Simulation summary

Crystal, Space group, Functional, Remark, Result
YSeS, Immm, HSE06 + SOC, -, "σ_a/τ (undoped, 600 K) 6.5e-05 ×10¹⁸ per Ω m s; σ_a/τ (undoped, 900 K) 0.0061 ×10¹⁸ per Ω m s; intrinsic electrical conductivity in the b direction divided by the relaxation time at 600 K 0.00043 ×10¹⁸ per Ω m s; intrinsic electrical conductivity in the b direction divided by the relaxation time at 900 K 0.040 ×10¹⁸ per Ω m s; undoped electrical conductivity over relaxation time along the c axis at 600 K 2.1e-06 ×10¹⁸ per Ω m s; undoped electrical conductivity over relaxation time along the c axis at 900 K 0.00020 ×10¹⁸ per Ω m s"
Tl2CdGeTe4, I-42m, HSE06 + SOC, -, intrinsic electrical conductivity divided by the relaxation time at 300 K 2.1e-05 ×10¹⁸ per Ω m s; intrinsic electrical conductivity divided by the relaxation time at 600 K 0.019 ×10¹⁸ per Ω m s; intrinsic electrical conductivity divided by the relaxation time at 900 K 0.23 ×10¹⁸ per Ω m s
open-framework elemental silicon (Si24), -, r2SCAN + SOC, "The undoped crystal's own electrons and holes change the coefficient by 10 μV/K or more up to 10¹⁹ per cm³ at 900 K, and the second set's often at heavier doping and lower temperature too. Those values hang on the gap, and on giving electrons and holes the same relaxation time. r2SCAN usually makes a gap too narrow. HSE06 gives these bands a gap of 1.03 eV", intrinsic electrical conductivity divided by the relaxation time at 600 K 0.011 ×10¹⁸ per Ω m s; intrinsic electrical conductivity divided by the relaxation time at 900 K 0.17 ×10¹⁸ per Ω m s
tetragonal thallium indium telluride, I4/mcm, HSE06 + SOC, -, intrinsic electrical conductivity divided by the relaxation time at 600 K 0.0019 ×10¹⁸ per Ω m s; intrinsic electrical conductivity divided by the relaxation time at 900 K 0.050 ×10¹⁸ per Ω m s